DFT results

| crystal | space group | functional | remark | result |
|---|---|---|---|---|
| Li6PdBr8 | Immm | r2SCAN | - | total spin moment 0.00 μB/formula unit |
| V₆₄GeSi₃₁C₃₂ | P6̄m2 | r2SCAN | - | magnetic moment 0.00 μB/formula unit |
| Ag₂HgGeTeS₃ | Cm | HSE06 | - | net moment per formula unit 0.00 μB |
| A-type La₂O₃ | - | SCAN | - | total spin moment 0.00 μB per formula unit |
| Ni₂CuZn | Fm3̄m | r2SCAN | - | magnetic moment 0.00 μB/formula unit |
| Pt₃Au₃NiSn | Amm2 | r2SCAN | another spin order may be lower | total magnetic moment per formula unit 0.98 μB |
| EuFeO₃ | Pnma | HSE06 | not the ground state | magnetic moment per formula unit 11.0 μB |
| GeAs2Te4 | R-3m | r2SCAN | - | total magnetic moment 0.00 μB per formula unit |
| CoCrO(PO₄) | C2/c | r²SCANh | - | net moment per formula unit 0.00 μB |
| LaMn₂ThTe₈ | P4mm | r²SCAN+rVV10 | - | magnetic moment 0.00 μB per formula unit |
| TiMoN₂ | P4/mmm | r2SCAN | - | total magnetic moment 0.00 μB per formula unit |
| W₁₈O₄₉ | P2/m | vdW-DF-cx | - | total spin moment 0.00 μB/formula unit |
| ErRuSi | P4/nmm | r2SCAN | 4f moments left out | total spin moment 0.00 μB/formula unit |
| LiLa₄AgO₈ | Cmmm | r2SCAN | - | net magnetisation 0.00 μB per formula unit |
| LiAcGeO₄ | I4̄ | r2SCAN | - | magnetic moment 0.00 μB per formula unit |
| Ti6Al2C | Fm-3m | PBEsol | - | magnetic moment 1.86 μB per formula unit |
| Cs₂Cr₂Al₂O₇ | Imm2 | PBE+U | another spin order may be lower | net magnetic moment 4.00 μB/formula unit |
| Li₂MnGaF₇ | Imma | r2SCAN | - | total magnetic moment 0.00 μB per formula unit |
| Na₂Mn₉SiO₁₂ | P3m1 | r²SCAN+U | the magnetic order is undecided | magnetic moment per formula unit 5.00 μB |
| VMoSiC₃ | P3m1 | SCAN | - | total spin moment 0.49 μB/formula unit |
| C₄H₁₆Cl₄FeN₂ | P2₁/c | LDA | another spin order may be lower | total spin moment per formula unit 4.00 μB |
| NbPd₆Tl | P4/mmm | r2SCAN | - | total magnetic moment per formula unit 0.00 μB |
| SrTiO₂ | R3m | vdW-DF-C09 | another spin order may be lower | total magnetic moment per formula unit 0.95 μB |
| CuAl2O4 | P-42m | PBEsol+D3 | another spin order may be lower | total magnetic moment 1.00 μB per formula unit |
| Ta₂VN₃ | Immm | PBEsol | another spin order may be lower | total spin moment 0.81 μB/formula unit |
| Y₄Ag₃Zn | Pmm2 | r2SCAN | - | total magnetic moment 0.21 μB/formula unit |
| Li2VNiS4 | C2/m | PBEsol | another spin order may be lower | M_tot per f.u. 0.66 Bohr magnetons |
| TbScB₄ | P6/mmm | r2SCAN | 4f moments left out | total spin moment per formula unit 0.00 μB |
| Sr₂MnNbO₆ | I4/m | LDA | other calculations of this phase find no net moment | net magnetisation 3.96 μB per formula unit |
| InAlSe₂ | I4̄m2 | r2SCAN | - | total spin moment 0.00 μB per formula unit |
| MnTiV4O14 | P-3 | r²SCAN+U | the magnetic order is undecided | net moment 3.0 μB/formula unit |
| BaCu₃Ga₅ | P2₁/m | r2SCAN | - | net magnetic moment 0.00 μB/formula unit |